With r²SCAN, we obtain for Cs4O5Po (space group I4) a Po–O nearest-neighbor distance of 1.97 angstrom and a Cs–O nearest-neighbor distance of 2.96 angstrom. Calculations on Ba5FGe3 (space group I4/mcm) with r²SCAN yield a K_0 of 30 GPa.